First-principles data

1. CGaTi$_{6}$ (#148), P dopant on a C site ($\mathrm{P_{C}}$), 1 out of 4: HSEsol electronic density of states near the Fermi level (within about 0.4 eV) 0.616 states/eV per atom